Q: What does r2SCAN meta-GGA give for BaNi3P3 [Pm-3n]?
A: The reflectance (450 nm) is 57 %, the reflectance (550 nm) is 65 %, the reflectance (633 nm) is 73 % and the reflectance (650 nm) is 74 %.

Task: estimate the r2SCAN meta-GGA result for YScIr [C2/m].
Answer: reflectance (450 nm) 40 %, reflectance (550 nm) 40 %, reflectance (633 nm) 57 % and reflectance (650 nm) 58 %

Q: What does r2SCAN meta-GGA give for PdAgZn2 [P4/mmm]?
A: The reflectance (450 nm) is 47 %, the reflectance (550 nm) is 83 %, the reflectance (633 nm) is 91 % and the reflectance (650 nm) is 92 %.

Q: What does r2SCAN meta-GGA give for IrPtB [P21/m]?
A: The reflectance (450 nm) is 49 %, the reflectance (550 nm) is 59 %, the reflectance (633 nm) is 66 % and the reflectance (650 nm) is 66 %.